Calculated properties

Formula & Space group & Method & Result \\
\hline
monoclinic AgNpO$_6$Pd & C2/c & DFT (r2SCAN) & computed band gap 0.00 eV \\
orthorhombic N$_2$SSc$_3$ & Immm & DFT (r2SCAN) & lowest optical phonon at the zone centre (negative if imaginary) 135.7 cm⁻¹ \\